Calculations on MgGeSbAs (P1) with MACE-MPA-0 (machine-learned potential) yield a bulk modulus of 39 GPa.
Calculations on TaW₄Ir₅ (P4/mmm, No. 123) with r²SCAN yield a C11 of 693 GPa, a C12 of 114 GPa, a C13 of 223 GPa, a C33 of 607 GPa, a C44 of 219 GPa and a C66 of 96.4 GPa.
With r²SCAN with HSE06 band edges, we obtain for an YGa₆ contact to β-Ga₂O₃(100) (remark: this method failed its lab check) a Schottky barrier to the conduction band of 0.09 eV and a Schottky barrier to the valence band of 4.10 eV.
With r²SCAN+rVV10, we obtain for NiCoTe₂ (P4̄m2, No. 115) a formation enthalpy of -0.09 eV/atom.